| Compound | Symmetry | Functional | Energy above hull [meV/atom] | Cohesive energy [eV/atom] | States at Fermi level [per eV per atom] | Unenhanced Sommerfeld coefficient [mJ/(mol K²)] | Density [g/cm³] | Formation energy with spin-orbit coupling [eV/atom] |
|---|---|---|---|---|---|---|---|---|
| Sc₃Te | Pnma, No. 62 | DFT-r2SCAN | 50 | 4.24 | 0.39 | 3.64 | 4.49 | -0.642 |